With HSE06, we obtain for Ca2PbBr6 (P-31m) a conventional cell volume of 312.0 Å³, a number of formula units Z of 1 and a volume per atom of 34.67 Å³.
Calculations on beta1-Cu3Al (#225) with PBEsol yield a unit cell volume (16 atoms) of 193.0 Å³.
Calculations on Zn3SnO (Pm-3m) with OFR2 yield a unit cell volume (Z = 1) of 77.39 Å³.
Calculations on Ga4NPAs2 (P-42m) with PET-MAD-S 1.6 (machine-learned potential) yield a volume of the conventional unit cell (Z = 1) of 150.8 Å³.
Calculations on SnSi4Ge5 (#44) with GFN1-xTB (tight binding) yield a cell volume (20 atoms) of 478.0 Å³.
With PBE, we obtain for SrCeN2 (R-3m) a unit cell volume (hexagonal axes) of 208.2 Å³ and a number of atoms in the cell of 12.
Calculations on Pd6In3Mg2Ga (Cmmm) with PBEsol yield a volume of the conventional unit cell of 386.3 Å³ and a number of formula units Z of 2.
Calculations on Sc3B5N8 (#25) with rev-vdW-DF2 yield a unit cell volume of 158.7 Å³ and a number of atoms in the cell of 16.
With r2SCAN, we obtain for Cs2TeCl4Br2 (#139) a volume of the unit cell of 621.1 Å³ and a number of atoms in the cell of 18.
Calculations on theta-CuGa2 with r2SCAN yield a unit cell volume of 45.54 Å³, a number of formula units Z of 1 and a volume per atom of 15.18 Å³.
With r2SCAN+U, we obtain for V2Si4O11 (#2) a cell volume V (34 atoms) of 392.0 Å³ and a volume per atom of 11.53 Å³.
Calculations on C14H10F4I2N6 (#14) with r2SCAN+rVV10 yield a unit cell volume of 838.8 Å³ and a number of formula units Z of 2.
Calculations on Ca2AsH (#123) with PET-OMAD-S (machine-learned potential) yield a cell volume of 84.76 Å³ and a number of atoms in the cell of 4.
With r2SCAN, we obtain for CsLiCrO4 (#14) a unit-cell volume (28 atoms) of 490.3 Å³.
Calculations on LiTi8O13 (R-3) with GFN1-xTB (tight binding) yield a volume of the unit cell (hexagonal axes) of 622.0 Å³ and a number of atoms in the cell of 66.
Calculations on C26H16S2 (P21/c) with HSE06+D3 yield a unit-cell volume (88 atoms) of 917.0 Å³.
With PBEsol, we obtain for Ga3NP2 (#156) a unit cell volume of 102.6 Å³ and a number of atoms in the cell of 6.
With r2SCAN, we obtain for Hf3Ta4N7 (C2/m) a cell volume of 312.1 Å³ and a number of formula units Z of 2.
Calculations on Li4CoF7 (F-43m) with PET-OMat-S (machine-learned potential) yield a cell volume (Z = 4) of 582.7 Å³ and a volume per atom of 12.14 Å³.
Calculations on Ag2IrWO6 (P-1) with r2SCAN yield a cell volume V (Z = 8) of 1094 Å³ and a volume per atom of 13.67 Å³.
With PET-OMat-S (machine-learned potential), we obtain for In3GaN4 (#156) a cell volume of 120.2 Å³ and a number of atoms in the cell of 8.
Calculations on Na2HgZrSe4 (#10) with r2SCAN+rVV10 yield a conventional cell volume of 192.0 Å³ and a number of atoms in the cell of 8.
Calculations on NiCu2Al (#123) with r2SCAN+rVV10 yield a conventional cell volume (4 atoms) of 46.17 Å³.
With B3LYP, we obtain for InAlAsSb (#25) a conventional cell volume (8 atoms) of 238.2 Å³.